Computed values

Within r²SCAN+rVV10, Y6Ge2TeSe3 [C2/m] is found to have an average QTAIM atomic volume of Y of 16.2 Å^3, an average QTAIM atomic volume of Ge of 34.6 Å^3, an average QTAIM atomic volume of Te of 37.9 Å^3 and an average QTAIM atomic volume of Se of 33.0 Å^3.

Within HSE06+SOC, RhBi2 [P21/c] is found to have a S<sub>undoped</sub>(300 K) with DOS scattering of -35 uV/K, a S<sub>undoped</sub>(600 K) with DOS scattering of -29 uV/K and a S<sub>undoped</sub>(900 K) with DOS scattering of -27 uV/K.